Ir2MnHf3 (Cmmm, no. 65)
functional: r²SCAN
perceptual lightness L*: 77
CIE a*: 0.00
CIE b*: 0.00
CIELAB chroma: 0.00

PtCrSbO6 (P42nm)
functional: r2SCAN+U
root-mean-square displacement of Pt along one axis at 0 K: 0.023 Å
root-mean-square displacement of Cr along one axis at 0 K: 0.034 Å
root-mean-square displacement of Sb along one axis at 0 K: 0.027 Å
root-mean-square displacement of O along one axis at 0 K: 0.052 Å

Zn2Nb8C4AsP (Imm2, no. 44)
functional: r²SCAN
formation enthalpy: -0.66 eV atom⁻¹

PdCdSr3O6 (R-3c, no. 167)
functional: r²SCAN
EFG Vzz (Sr): -4.83 ×10²¹ V/m²
asymmetry parameter of the electric field gradient at Sr: 0.55
magnitude of the Sr quadrupole coupling constant: 35.6 MHz
highest zero-field quadrupole resonance frequency of the Sr nuclei: 5.78 MHz
EFG Vzz (Cd): -9.92 ×10²¹ V/m²
asymmetry parameter of the electric field gradient at Cd: 0.00

ScTi9N9 (P-1)
functional: r²SCAN
C11: 486 GPa
C12: 153 GPa
C13: 145 GPa
C22: 490 GPa
C23: 134 GPa
C33: 491 GPa

Si5As6O25 (R3, no. 146)
functional: r²SCAN
theoretical density: 3.43 g cm⁻³
E_hull (compound itself excluded from the hull): 38 meV atom⁻¹
cohesive energy (E_coh): 5.03 eV atom⁻¹

AgCuMg6 (I4/mmm, no. 139)
functional: r²SCAN
width of the hyperbolic frequency range: 0.00 eV
average interband contribution to Im(ε) in the 800–2500 nm range: 42

CdTl2Te2 (P21/c, no. 14)
functional: r2SCAN+rVV10
remark: with spin-orbit coupling
E_hull (compound itself excluded from the hull): 34 meV atom⁻¹